Simulation summary

| crystal | space group | method | result |
|---|---|---|---|
| Rb2Gd4Cu4S9 | C2/m | r2SCAN | stiffness coefficient c$_{44}$ 30.2 GPa; stiffness coefficient c$_{55}$ 31.7 GPa; stiffness coefficient c$_{66}$ 39.2 GPa; stiffness coefficient c$_{15}$ 5.2 GPa; stiffness coefficient c$_{25}$ 1.8 GPa; stiffness coefficient c$_{35}$ -4.7 GPa |
| Co2SbTe3 | Pm | r2SCAN | stiffness coefficient c$_{11}$ 156 GPa; stiffness coefficient c$_{12}$ 57.0 GPa; stiffness coefficient c$_{13}$ 48.6 GPa; stiffness coefficient c$_{22}$ 161 GPa; stiffness coefficient c$_{23}$ 31.7 GPa; stiffness coefficient c$_{33}$ 191 GPa |
| huntite-type B$_4$Fe$_3$O$_{12}$Sm | - | r2SCAN+U and HSE06 | stiffness coefficient c$_{11}$ 334 GPa; stiffness coefficient c$_{12}$ 191 GPa; stiffness coefficient c$_{13}$ 112 GPa; stiffness coefficient c$_{33}$ 212 GPa; stiffness coefficient c$_{44}$ 50.5 GPa; stiffness coefficient c$_{14}$ 29.0 GPa |
| monoclinic FFeO$_4$Se | C2/c | r2SCAN+U | stiffness coefficient c$_{11}$ 182 GPa; stiffness coefficient c$_{12}$ 33.4 GPa; stiffness coefficient c$_{13}$ 65.8 GPa; stiffness coefficient c$_{22}$ 52.4 GPa; stiffness coefficient c$_{23}$ 26.7 GPa; stiffness coefficient c$_{33}$ 147 GPa |
| triclinic C$_{15}$H$_{12}$ClN$_3$O | P-1 | r2SCAN+rVV10 | stiffness coefficient c$_{11}$ 17.1 GPa; stiffness coefficient c$_{12}$ 5.7 GPa; stiffness coefficient c$_{13}$ 7.7 GPa; stiffness coefficient c$_{22}$ 47.0 GPa; stiffness coefficient c$_{23}$ 7.3 GPa; stiffness coefficient c$_{33}$ 28.7 GPa |
| trigonal AuBa$_6$Pt | P-31c | r2SCAN | stiffness coefficient c$_{11}$ 23.9 GPa; stiffness coefficient c$_{12}$ 8.0 GPa; stiffness coefficient c$_{13}$ 7.5 GPa; stiffness coefficient c$_{33}$ 28.7 GPa; stiffness coefficient c$_{44}$ 6.7 GPa; stiffness coefficient c$_{15}$ -0.9 GPa |
| tetragonal GaPt$_6$Zn | P4/mmm | r2SCAN | stiffness coefficient c$_{11}$ 314 GPa; stiffness coefficient c$_{12}$ 201 GPa; stiffness coefficient c$_{13}$ 200 GPa; stiffness coefficient c$_{33}$ 313 GPa; stiffness coefficient c$_{44}$ 102 GPa; stiffness coefficient c$_{66}$ 102 GPa |
| Ag2WS4 | P-42m | r2SCAN+rVV10 and r2SCAN | stiffness coefficient c$_{11}$ 73.3 GPa; stiffness coefficient c$_{12}$ 8.5 GPa; stiffness coefficient c$_{13}$ 5.4 GPa; stiffness coefficient c$_{33}$ 24.0 GPa; stiffness coefficient c$_{44}$ 4.6 GPa; stiffness coefficient c$_{66}$ 5.8 GPa |
| monoclinic Co$_2$O$_5$P | C2/c | r2SCAN+U | stiffness coefficient c$_{46}$ -6.9 GPa |
| Ca2FeSn2 | C2/m | r2SCAN | stiffness coefficient c$_{44}$ 31.9 GPa; stiffness coefficient c$_{55}$ 37.5 GPa; stiffness coefficient c$_{66}$ 31.9 GPa; stiffness coefficient c$_{15}$ 0.9 GPa; stiffness coefficient c$_{25}$ 4.4 GPa; stiffness coefficient c$_{35}$ -0.5 GPa |
| Y2GeSi | Amm2 | r2SCAN | stiffness coefficient c$_{44}$ 60.1 GPa; stiffness coefficient c$_{55}$ 46.5 GPa; stiffness coefficient c$_{66}$ 101 GPa |
| hexagonal O$_9$Sr$_3$Te$_2$ | P6$_3$/mmc | r2SCAN | stiffness coefficient c$_{11}$ 163 GPa; stiffness coefficient c$_{12}$ 56.4 GPa; stiffness coefficient c$_{13}$ 37.0 GPa; stiffness coefficient c$_{33}$ 144 GPa; stiffness coefficient c$_{44}$ 14.2 GPa |
| hexagonal BaGaSn | P6$_3$/mmc | r2SCAN | stiffness coefficient c$_{11}$ 83.6 GPa; stiffness coefficient c$_{12}$ 18.9 GPa; stiffness coefficient c$_{13}$ 25.6 GPa; stiffness coefficient c$_{33}$ 51.9 GPa; stiffness coefficient c$_{44}$ 32.5 GPa |
| tetragonal GaRu$_5$Sc$_2$Si$_2$ | P4/mbm | r2SCAN | stiffness coefficient c$_{11}$ 276 GPa; stiffness coefficient c$_{12}$ 183 GPa; stiffness coefficient c$_{13}$ 133 GPa; stiffness coefficient c$_{33}$ 340 GPa; stiffness coefficient c$_{44}$ 94.8 GPa; stiffness coefficient c$_{66}$ 110 GPa |
| monoclinic AgSb$_3$Sn$_2$ | Cc | r2SCAN+rVV10 | stiffness coefficient c$_{11}$ 74.4 GPa; stiffness coefficient c$_{12}$ 34.3 GPa; stiffness coefficient c$_{13}$ 30.0 GPa; stiffness coefficient c$_{22}$ 76.9 GPa; stiffness coefficient c$_{23}$ 31.3 GPa; stiffness coefficient c$_{33}$ 80.4 GPa |
| orthorhombic IrMoV$_6$ | Amm2 | r2SCAN | stiffness coefficient c$_{44}$ 49.8 GPa; stiffness coefficient c$_{55}$ 118 GPa; stiffness coefficient c$_{66}$ 53.4 GPa |